Calculated properties

| compound | space group | case | theory | remark | result |
|---|---|---|---|---|---|
| monoclinic In2BaO4 | P2_1/c | In_Ba, reduced coordinates (0.25, 0.74, 0.31), position 4e | r2SCAN with HSE06 band edges | further charges may be stable | transition level ε(1+/0) measured from the VBM 2.70 eV; transition level ε(1+/0) measured down from the CBM 0.01 eV |
| monoclinic LaTaO4 | P21/c | Co on Ta's site | HSE06 | - | transition level ε(3+/1-) measured from the VBM 1.09 eV; transition level ε(3+/1-) measured down from the CBM 3.94 eV; transition level ε(1-/2-) measured from the VBM 1.29 eV; transition level ε(1-/2-) measured down from the CBM 3.74 eV; transition level ε(2-/3-) measured from the VBM 2.50 eV; transition level ε(2-/3-) measured down from the CBM 2.53 eV |
| tetragonal Y2O2Te (yttrium oxytelluride) | I4/mmm | Cl_O | r2SCAN with HSE06 band edges | - | transition level ε(1+/0) measured from the VBM 1.60 eV; transition level ε(1+/0) measured down from the CBM 0.05 eV |
| monoclinic Zn2MgTe3 | Cc | Te_Zn, at (0.0, 0.25, 0.5), Wyckoff 4a | HSE06 | - | transition level ε(1-/2-) measured from the VBM 1.78 eV; transition level ε(1-/2-) measured down from the CBM 0.81 eV |
| diamond cubic Si | Fd-3m | Zn on Si's site next to interstitial Na | HSE06 | at or just beyond a band edge in HSE06 | transition level ε(1+/0) measured from the VBM -0.02 eV; transition level ε(1+/0) measured down from the CBM 1.16 eV |
| monoclinic Sb2AsS2 | C2/m | F_S, 4i site at (0.4, 0, 0.07) | HSE06 | further charges may be stable | transition level ε(1+/0) measured from the VBM 0.64 eV; transition level ε(1+/0) measured down from the CBM 0.00 eV |
| tetragonal Ba2GeSb4S10 | P4_2/mbc | Ba_Sb, Wyck. 8h, x/a = 0.04, y/b = 0.84, z/c = 0 | HSE06 | - | transition level ε(1+/1-) measured from the VBM 0.40 eV; transition level ε(1+/1-) measured down from the CBM 1.46 eV |
| low-temperature germanium disulphide | Fdd2 | S_i | r2SCAN+rVV10 with HSE06 band edges | further charges may be stable; From another starting structure this defect rearranged the whole cell, so a lower form exists, its energies are upper limits, and its levels may be wrong | transition level ε(2+/1+) measured from the VBM 0.84 eV; transition level ε(2+/1+) measured down from the CBM 2.69 eV; transition level ε(1+/0) measured from the VBM 0.84 eV; transition level ε(1+/0) measured down from the CBM 2.68 eV |
| hexagonal Nb2Ba4O9 | P6_3/m | Cl_O, 12i site at (0.11, 0.36, 0.61) | r2SCAN with HSE06 band edges | - | transition level ε(1+/0) measured from the VBM 3.72 eV; transition level ε(0/1-) measured from the VBM 4.14 eV |
| tungstenite (tungsten(IV) sulfide) | P6_3/mmc | Fe_W | HSE06 | further charges may be stable | transition level ε(1+/0) measured from the VBM 0.02 eV; transition level ε(1+/0) measured down from the CBM 1.56 eV |
| orthorhombic AuKS5 | Ibam | H_i | DD-RSH-CAM | - | transition level ε(1+/0) measured from the VBM 1.41 eV; transition level ε(1+/0) measured down from the CBM 1.87 eV; transition level ε(0/1-) measured from the VBM 1.76 eV; transition level ε(0/1-) measured down from the CBM 1.52 eV |
| triclinic Ag2VO6As | P-1 | Ni_V | r2SCAN with HSE06 band edges | - | transition level ε(1-/2-) measured from the VBM 1.70 eV; transition level ε(1-/2-) measured down from the CBM 1.20 eV |